Simulation summary

| formula | space group | functional | remark | result |
|---|---|---|---|---|
| melilite-type MgSr2Si2O7 | - | DFT (r2SCAN) | - | unit cell volume (24 atoms) 331.7 Å³; volume per atom 13.82 Å³ |
| Pt3Ni | P4/mmm | WC | not the ground state | unit cell volume (Z = 1) 56.26 Å³; volume per atom 14.07 Å³ |
| C15H18O2S | P21 | r²SCAN+rVV10 | - | unit cell volume (72 atoms) 668.2 Å³; volume per atom 9.280 Å³ |
| MnCoCa2O6 | R-3 | r²SCAN+U | - | unit cell volume (hexagonal axes) 307.5 Å³; number of atoms in the cell 30 |
| trigonal Se | P3121 | MS2 | - | unit cell volume 88.32 Å³; number of atoms in the cell 3 |
| Cu3W | Pm-3m | AM05 | - | unit cell volume 50.71 Å³; number of formula units Z 1; volume per atom 12.68 Å³ |
| Al2GaFe3 | P4/mmm | MACE-MPA-0 (machine-learned potential) | - | unit cell volume 71.81 Å³; number of atoms in the cell 6 |
| VHf4N3 | P63/mmc | DFT (PBEsol) | - | unit cell volume (16 atoms) 210.7 Å³; volume per atom 13.17 Å³ |